Computed values

r2SCAN run on hexagonal MoFeGa (P-62m) finished: energy above hull = 186 meV/atom, cohesive energy = 4.35 eV/atom, states at Fermi level = 0.44 per eV per atom, unenhanced Sommerfeld coefficient = 3.12 mJ/(mol K²), density = 8.97 g/cm³